First-principles data

1. orthorhombic CaHfO3 (Pnma): HSE06, on the structure from r2SCAN high-frequency dielectric constant (HSE06) 3.86